r2SCAN+U predicts that Sr2CuO3 (space group Immm) has a conventional cell volume of 174.0 Å³ and a number of atoms in the cell of 12. MS-PBEl predicts that tetragonal WHfGe2Si2 (space group P4mm) has a conventional cell volume (Z = 1) of 92.33 Å³ and a volume per atom of 15.39 Å³.